{"formula": "PtFeNa4O6", "sg": "C2", "xc": "r²SCAN+U", "N(EF) [per eV per atom]": 0.49}